Simulation summary

When a 2D sheet of AlGaSSe (two layers, parallel, Se over Se) is calculated with rVV10 (remark: doubtful), the electron affinity is 3.6 eV.

When antisite nitrogen on the aluminum sublattice in ordered Ga0.75Al0.25N (Cm) is calculated with r2SCAN with HSE06 band edges, the unpaired electrons (charge +2) is 0.00, the unpaired electrons (charge +1) is 1, the unpaired electrons (charge 0) is 0.00, the unpaired electrons (charge -1) is 1 and the unpaired electrons (charge -2) is 0.00.

When As3Mn3Mo (C2/m) is calculated with r2SCAN+rVV10, the formation energy is -0.4 eV/atom.

When ThSnCl6 (P-31c) is calculated with DFT-HSE06, the calculated least direct gap is 4.23 eV, the calculated band gap with spin-orbit coupling is 3.87 eV and the calculated least direct gap with spin-orbit coupling is 4.05 eV.

We ran DFT-r2SCAN on La4TiO4Se4 (C2/m) and found that its mean Bader basin volume (La) is 19.9 Å³, its mean Bader basin volume (Ti) is 8.9 Å³, its mean Bader basin volume (O) is 12.9 Å³ and its mean Bader basin volume (Se) is 36.3 Å³.

We ran DFT-PBEsol on MgIn8Pb2 (I4/mmm) and found that its net magnetic moment is 0.0 μB/atom.

When amorphous Co61Ta18P21 (at.%) is calculated with DFT-r2SCAN (remark: a learned potential made the glass; this method failed its lab check), the vibrational thermal conductivity at 300 K is 0.65 W/(m K).

When As2CHf4N (P-3m1) is calculated with DFT-r2SCAN, the volume is 16 Å³/atom.

When Ru2B3 deposited on β-Ga2O3 (-201) is calculated with DFT-r2SCAN, the interface energy is 0.45 J/m².

When Zr4RhBi2 (I4/mcm) is calculated with DFT-r2SCAN, the nearest neighbours (Rh–Rh) is 2.67 Å, the nearest neighbours (Zr–Rh) is 2.79 Å and the nearest neighbours (Zr–Bi) is 3.07 Å.

We ran DFT-r2SCAN on AlCa8Mg2 (Imm2) and found that its unscreened plasma energy of free electrons is 2.40 eV, its least unscreened plasma energy over polarisations is 2.15 eV, its lowest plasmon is 9.38 eV, its plasmonic quality −ε1/ε2 at 633 nm is 1.0, its sunlight absorbed by an opaque piece is 32 % and its daylight through a 10 nm film is 47 %.

When melilite-type CuO7Si2Sr2 is calculated with DFT-r2SCAN, the energy above hull is 37 meV/atom, the cohesive energy is 5.88 eV/atom and the density is 4.05 g/cm³.

We ran r2SCAN+rVV10 shifted to the HSE06 gap on C30H24CoN4O8 (P-1) and found that its refractive index at long wavelengths is 1.79, its electronic permittivity is 3.20, its refractive index at 589 nm is 1.84, its birefringence at long wavelengths is 0.469, its birefringence at 589 nm is 0.542 and its Abbe number is 18.

We ran r2SCAN+rVV10 on MnTe3Th (Cmcm) and found that its sizes of spin moments (with spin-orbit coupling, Mn) is 4.35 μB.

When AgCu2Sn4 (C2/m) (on the lattice of NiCu2Sn4) is calculated with DFT (LDA), the density of states within about 0.2 eV of the Fermi level is 0.340 states/eV per atom.

We ran r2SCAN+rVV10 on As4BiSn3 (Cmmm) and found that its elastic constant (C11) is 125 GPa, its elastic constant (C12) is 29.6 GPa, its elastic constant (C13) is 67.2 GPa, its elastic constant (C22) is 164 GPa, its elastic constant (C23) is 28.6 GPa and its elastic constant (C33) is 123 GPa.